Computed values

r2SCAN+U run on NaCoH2BP2O9 (P21/c) finished: site moments (Co) = 2.62 μB
DFT-r2SCAN run on tetragonal Mn2CoNi (P4/mmm) finished: permittivity at 633 nm (ε1) = 3.8, permittivity at 633 nm (ε2) = 17
DFT-r2SCAN run on Gd2FeNi (P63/mmc) finished: net moment = 3.35 μB/atom
DFT-r2SCAN run on monoclinic BaAgScS3 (P2_1/m) finished: distance to the next valence band = 0.35 eV